C$_{19}$H$_{16}$N$_{4}$S (space group No. 2) / r2SCAN+rVV10 shifted to the HSE06 gap / computed onset–gap separation (E$_{onset}$ − E$_{gap}$): 0.01 eV / direct absorption edge (α = 10 μm⁻¹): 2.32 eV / absorption coefficient at 589 nm from direct transitions: 0.00 per μm / ideal solar cell efficiency for a 0.5 μm thick absorber with direct absorption only: 15.3 %
ZrPS (space group No. 71) / r²SCAN / Re(ε) at 633 nm: 15 / imaginary part of the dielectric function at 633 nm: 4.5